1. rhombohedral CsSbF6 in #148, hole transport: r²SCAN + SOC (remark: The holes are so heavy that they may hop rather than move in bands, which the calculation assumes) highest power factor over relaxation time (300 K) 5.9 ×10¹⁰ W/(m K² s), highest power factor over relaxation time (600 K) 5.6 ×10¹⁰ W/(m K² s), highest power factor over relaxation time (900 K) 4.9 ×10¹⁰ W/(m K² s)
2. orthorhombic ordered Mg0.5Cd0.5Te in #26, hole transport: HSE06 + SOC highest power factor over relaxation time (300 K) 6.2 ×10¹⁰ W/(m K² s), highest power factor over relaxation time (600 K) 17 ×10¹⁰ W/(m K² s), highest power factor over relaxation time (900 K) 29 ×10¹⁰ W/(m K² s)